{"compound": "Sc3GaN4", "space_group": "I4/mmm", "method": "PBEsol", "entropy at 298.15 K [J/(mol K)]": 144.00}
{"compound": "LiLaSb", "space_group": "F-43m, #216", "method": "r2SCAN, harmonic", "ratio of the frequencies just above and just below the lowest phonon gap in r2SCAN (1 for a gapless spectrum)": 1.17, "r2SCAN-calculated energy of zero-point motion [meV per atom]": 32.3, "S_vib(298 K, r2SCAN) [J/(mol K)]": 111.3}
{"compound": "Ba4SrO5", "space_group": "I4/mmm, #139", "method": "a learned potential, harmonic, at constant volume, on a structure that the potential relaxed and DFT didn't", "harmonic heat capacity at 298 K by a learned potential [J/(mol K)]": 231}
{"compound": "ScGa2AlN4", "space_group": "Cmmm, #65", "method": "PBEsol", "frequency of the lowest Γ-point optical mode (negative values denote imaginary frequencies) [cm^-1]": 140.4, "directionally averaged linear coefficient of thermal expansion (CTE) at 300 K [10⁻⁶/K]": 10.35, "Grüneisen coefficient at a temperature of 300 K": 2.166, "heat capacity Cp at 300 K [J/(mol K)]": 155.12, "entropy at 298.15 K [J/(mol K)]": 137.52}
{"compound": "LaBeGeH", "space_group": "P3m1", "system": "temperature: 300", "method": "self-consistent phonons (a learned potential corrected by r2SCAN, on DFT's structure as the potential relaxed it when warm)", "SCPH lattice vibrational free energy at 300 K (r2SCAN-corrected machine-learned force field) [meV per atom]": 50.2, "vibrational entropy at 300 K from SCPH with an r2SCAN-corrected machine-learning potential [J/(mol K)]": 85.6, "temperature above which the structure is dynamically stable by SCPH with a machine-learning potential corrected to r2SCAN [K]": 0.0}
{"compound": "LaRh2Ge7", "space_group": "Cmmm, #65", "method": "r2SCAN, harmonic", "ratio of the frequencies just above and just below the lowest phonon gap in r2SCAN (1 for a gapless spectrum)": 1, "r2SCAN-calculated energy of zero-point motion [meV per atom]": 27.3, "S_vib(298 K, r2SCAN) [J/(mol K)]": 382}
{"compound": "MgAg2Al", "space_group": "Fm-3m, #225", "method": "PET-OMAD-S (machine-learned potential)", "frequency of the lowest Γ-point optical mode (negative values denote imaginary frequencies) [cm^-1]": 86.85, "directionally averaged linear coefficient of thermal expansion (CTE) at 300 K [10⁻⁶/K]": 22.00, "Grüneisen coefficient at a temperature of 300 K": 2.375, "heat capacity Cp at 300 K [J/(mol K)]": 98.76, "entropy at 298.15 K [J/(mol K)]": 151.36}
{"compound": "InAl2P2As", "space_group": "P3m1, #156", "method": "PBEsol", "entropy at 298.15 K [J/(mol K)]": 164.52}